Calculated properties

monoclinic Cd2Si2Sb3P in C2
functional: PBEsol
mean distance from the Si site to its 4 nearest neighbours: 2.506 Å